LiPrSn (#186) was studied in r²SCAN (remark: metallic, and in good metals electrons carry most of the heat), where its Pugh's ratio B/G equals 1.25, its longitudinal wave velocity equals 4.29 km s⁻¹, its transverse sound velocity equals 2.67 km s⁻¹, its Debye velocity equals 2.94 km s⁻¹, its TD equals 296 K and its minimum lattice thermal conductivity equals 0.61 W m-1 K-1. TiNi4Au (F-43m) was studied in r²SCAN (remark: metallic, and in good metals electrons carry most of the heat), where its Pugh's ratio B/G equals 2.15, its longitudinal wave velocity equals 5.60 km s⁻¹, its transverse sound velocity equals 3.00 km s⁻¹, its Debye velocity equals 3.35 km s⁻¹, its TD equals 433 K and its minimum lattice thermal conductivity equals 1.2 W m-1 K-1. Within r²SCAN, Zr2O3 (zirconium sesquioxide) (#62) is found to have a Pugh's ratio B/G of 1.64, a longitudinal wave velocity of 7.75 km s⁻¹, a transverse sound velocity of 4.49 km s⁻¹, a Debye velocity of 4.98 km s⁻¹, a TD of 664 K and a minimum lattice thermal conductivity of 1.9 W m-1 K-1. Within r²SCAN, Na5CuO2S (#123) is found to have a Pugh's ratio B/G of 2.07, a longitudinal wave velocity of 5.32 km s⁻¹, a transverse sound velocity of 2.88 km s⁻¹, a Debye velocity of 3.22 km s⁻¹, a TD of 363 K and a minimum lattice thermal conductivity of 0.89 W m-1 K-1. Within r²SCAN+rVV10, C12H10Br2N2Zn (#2) is found to have a Pugh's ratio B/G of 2.62, a longitudinal wave velocity of 2.92 km s⁻¹, a transverse sound velocity of 1.47 km s⁻¹, a Debye velocity of 1.65 km s⁻¹, a TD of 216 K and a minimum lattice thermal conductivity of 0.63 W m-1 K-1. Ba2MgAu3Zn4 (#115) was studied in r²SCAN (remark: metallic, and in good metals electrons carry most of the heat), where its Pugh's ratio B/G equals 3.46, its longitudinal wave velocity equals 3.05 km s⁻¹, its transverse sound velocity equals 1.39 km s⁻¹, its Debye velocity equals 1.57 km s⁻¹, its TD equals 164 K and its minimum lattice thermal conductivity equals 0.40 W m-1 K-1. Na2CdSn (P63/mmc) was studied in r²SCAN (remark: metallic, and in good metals electrons carry most of the heat), where its Pugh's ratio B/G equals 1.32, its longitudinal wave velocity equals 3.59 km s⁻¹, its transverse sound velocity equals 2.20 km s⁻¹, its Debye velocity equals 2.43 km s⁻¹, its TD equals 241 K and its minimum lattice thermal conductivity equals 0.49 W m-1 K-1. Within r²SCAN, LaY7Sc2 (Immm) (remark: metallic, and in good metals electrons carry most of the heat) is found to have a Pugh's ratio B/G of 1.53, a longitudinal wave velocity of 4.00 km s⁻¹, a transverse sound velocity of 2.36 km s⁻¹, a Debye velocity of 2.62 km s⁻¹, a TD of 245 K and a minimum lattice thermal conductivity of 0.48 W m-1 K-1. Ca2MgInN (#123) was studied in r²SCAN (remark: metallic, and in good metals electrons carry most of the heat), where its Pugh's ratio B/G equals 1.45, its longitudinal wave velocity equals 5.56 km s⁻¹, its transverse sound velocity equals 3.33 km s⁻¹, its Debye velocity equals 3.69 km s⁻¹, its TD equals 395 K and its minimum lattice thermal conductivity equals 0.88 W m-1 K-1. CuCr2O5 (C2/c) was studied in r²SCAN+U, where its Pugh's ratio B/G equals 2.02, its longitudinal wave velocity equals 7.53 km s⁻¹, its transverse sound velocity equals 4.11 km s⁻¹, its Debye velocity equals 4.59 km s⁻¹, its TD equals 636 K and its minimum lattice thermal conductivity equals 1.9 W m-1 K-1. Within r²SCAN+rVV10, MnVSe4 (#12) (remark: metallic, and in good metals electrons carry most of the heat) is found to have a Pugh's ratio B/G of 1.85, a longitudinal wave velocity of 3.56 km s⁻¹, a transverse sound velocity of 1.99 km s⁻¹, a Debye velocity of 2.22 km s⁻¹, a TD of 241 K and a minimum lattice thermal conductivity of 0.56 W m-1 K-1. Pr3Si2O8Cl (C2/c) was studied in r²SCAN, where its Pugh's ratio B/G equals 2.23, its longitudinal wave velocity equals 5.89 km s⁻¹, its transverse sound velocity equals 3.12 km s⁻¹, its Debye velocity equals 3.49 km s⁻¹, its TD equals 426 K and its minimum lattice thermal conductivity equals 1.1 W m-1 K-1. Within r²SCAN, Sc6IrCu5 (#65) (remark: metallic, and in good metals electrons carry most of the heat) is found to have a Pugh's ratio B/G of 2.38, a longitudinal wave velocity of 5.08 km s⁻¹, a transverse sound velocity of 2.64 km s⁻¹, a Debye velocity of 2.95 km s⁻¹, a TD of 343 K and a minimum lattice thermal conductivity of 0.88 W m-1 K-1. Ag3Ge5P6 (#217) was studied in r²SCAN, where its Pugh's ratio B/G equals 1.80, its longitudinal wave velocity equals 4.95 km s⁻¹, its transverse sound velocity equals 2.79 km s⁻¹, its Debye velocity equals 3.11 km s⁻¹, its TD equals 342 K and its minimum lattice thermal conductivity equals 0.80 W m-1 K-1. Within r²SCAN, NiPd4 (#166) (remark: metallic, and in good metals electrons carry most of the heat) is found to have a Pugh's ratio B/G of 2.68, a longitudinal wave velocity of 4.93 km s⁻¹, a transverse sound velocity of 2.46 km s⁻¹, a Debye velocity of 2.76 km s⁻¹, a TD of 339 K and a minimum lattice thermal conductivity of 0.93 W m-1 K-1. BaSrZn2Si2 (#164) was studied in r²SCAN (remark: metallic, and in good metals electrons carry most of the heat), where its Pugh's ratio B/G equals 1.33, its longitudinal wave velocity equals 4.79 km s⁻¹, its transverse sound velocity equals 2.94 km s⁻¹, its Debye velocity equals 3.24 km s⁻¹, its TD equals 328 K and its minimum lattice thermal conductivity equals 0.69 W m-1 K-1. Within r²SCAN, TaPd2Cu (#59) (remark: metallic, and in good metals electrons carry most of the heat) is found to have a Pugh's ratio B/G of 2.93, a longitudinal wave velocity of 4.90 km s⁻¹, a transverse sound velocity of 2.38 km s⁻¹, a Debye velocity of 2.67 km s⁻¹, a TD of 326 K and a minimum lattice thermal conductivity of 0.90 W m-1 K-1. Ca2Mg3Rh (#166) was studied in r²SCAN (remark: metallic, and in good metals electrons carry most of the heat), where its Pugh's ratio B/G equals 1.87, its longitudinal wave velocity equals 5.14 km s⁻¹, its transverse sound velocity equals 2.87 km s⁻¹, its Debye velocity equals 3.20 km s⁻¹, its TD equals 331 K and its minimum lattice thermal conductivity equals 0.73 W m-1 K-1. potassium nitrate phase IV was studied in r²SCAN, where its Pugh's ratio B/G equals 1.75, its longitudinal wave velocity equals 4.07 km s⁻¹, its transverse sound velocity equals 2.32 km s⁻¹, its Debye velocity equals 2.57 km s⁻¹, its TD equals 318 K and its minimum lattice thermal conductivity equals 0.83 W m-1 K-1. Within r²SCAN, BiInRuO6 (#163) (remark: metallic, and in good metals electrons carry most of the heat) is found to have a Pugh's ratio B/G of 1.79, a longitudinal wave velocity of 5.13 km s⁻¹, a transverse sound velocity of 2.90 km s⁻¹, a Debye velocity of 3.23 km s⁻¹, a TD of 410 K and a minimum lattice thermal conductivity of 1.1 W m-1 K-1. LaFe3Ge2 (#194) was studied in r²SCAN (remark: metallic, and in good metals electrons carry most of the heat), where its Pugh's ratio B/G equals 1.83, its longitudinal wave velocity equals 4.95 km s⁻¹, its transverse sound velocity equals 2.78 km s⁻¹, its Debye velocity equals 3.10 km s⁻¹, its TD equals 357 K and its minimum lattice thermal conductivity equals 0.88 W m-1 K-1. LaY (#166) was studied in r²SCAN (remark: metallic, and in good metals electrons carry most of the heat), where its Pugh's ratio B/G equals 1.51, its longitudinal wave velocity equals 3.30 km s⁻¹, its transverse sound velocity equals 1.96 km s⁻¹, its Debye velocity equals 2.17 km s⁻¹, its TD equals 198 K and its minimum lattice thermal conductivity equals 0.38 W m-1 K-1. InSbBr6 (#5) was studied in r²SCAN+rVV10, where its Pugh's ratio B/G equals 1.85, its longitudinal wave velocity equals 2.28 km s⁻¹, its transverse sound velocity equals 1.28 km s⁻¹, its Debye velocity equals 1.42 km s⁻¹, its TD equals 133 K and its minimum lattice thermal conductivity equals 0.27 W m-1 K-1. Y(IO3)3 (#14) was studied in r²SCAN, where its Pugh's ratio B/G equals 1.13, its longitudinal wave velocity equals 3.42 km s⁻¹, its transverse sound velocity equals 2.18 km s⁻¹, its Debye velocity equals 2.40 km s⁻¹, its TD equals 288 K and its minimum lattice thermal conductivity equals 0.70 W m-1 K-1. Within r²SCAN, Mg2Pd9Cu (#123) (remark: metallic, and in good metals electrons carry most of the heat) is found to have a Pugh's ratio B/G of 3.42, a longitudinal wave velocity of 4.63 km s⁻¹, a transverse sound velocity of 2.12 km s⁻¹, a Debye velocity of 2.39 km s⁻¹, a TD of 290 K and a minimum lattice thermal conductivity of 0.82 W m-1 K-1. Cu2ZnAlSe4 (#121) was studied in r²SCAN (remark: metallic, and in good metals electrons carry most of the heat), where its Pugh's ratio B/G equals 2.99, its longitudinal wave velocity equals 4.44 km s⁻¹, its transverse sound velocity equals 2.14 km s⁻¹, its Debye velocity equals 2.40 km s⁻¹, its TD equals 257 K and its minimum lattice thermal conductivity equals 0.63 W m-1 K-1. Within r²SCAN, Rh2MoIn (#123) (remark: metallic, and in good metals electrons carry most of the heat) is found to have a Pugh's ratio B/G of 2.06, a longitudinal wave velocity of 5.63 km s⁻¹, a transverse sound velocity of 3.06 km s⁻¹, a Debye velocity of 3.41 km s⁻¹, a TD of 408 K and a minimum lattice thermal conductivity of 1.1 W m-1 K-1. Within r²SCAN+rVV10, Ba3P4 (#43) is found to have a Pugh's ratio B/G of 1.86, a longitudinal wave velocity of 4.00 km s⁻¹, a transverse sound velocity of 2.24 km s⁻¹, a Debye velocity of 2.49 km s⁻¹, a TD of 240 K and a minimum lattice thermal conductivity of 0.49 W m-1 K-1. Within r²SCAN+rVV10, Rb2MnCrS4 (#70) is found to have a Pugh's ratio B/G of 2.00, a longitudinal wave velocity of 3.34 km s⁻¹, a transverse sound velocity of 1.83 km s⁻¹, a Debye velocity of 2.04 km s⁻¹, a TD of 202 K and a minimum lattice thermal conductivity of 0.43 W m-1 K-1. Sr2Pt4P3 (#119) was studied in r²SCAN (remark: metallic, and in good metals electrons carry most of the heat), where its Pugh's ratio B/G equals 3.55, its longitudinal wave velocity equals 4.13 km s⁻¹, its transverse sound velocity equals 1.87 km s⁻¹, its Debye velocity equals 2.11 km s⁻¹, its TD equals 236 K and its minimum lattice thermal conductivity equals 0.62 W m-1 K-1. Within r²SCAN, K5ReO6 (#12) is found to have a Pugh's ratio B/G of 1.77, a longitudinal wave velocity of 4.40 km s⁻¹, a transverse sound velocity of 2.50 km s⁻¹, a Debye velocity of 2.78 km s⁻¹, a TD of 325 K and a minimum lattice thermal conductivity of 0.81 W m-1 K-1. CuAgAu6 (P4/mmm) was studied in r²SCAN (remark: metallic, and in good metals electrons carry most of the heat), where its Pugh's ratio B/G equals 6.37, its longitudinal wave velocity equals 3.26 km s⁻¹, its transverse sound velocity equals 1.17 km s⁻¹, its Debye velocity equals 1.33 km s⁻¹, its TD equals 155 K and its minimum lattice thermal conductivity equals 0.48 W m-1 K-1.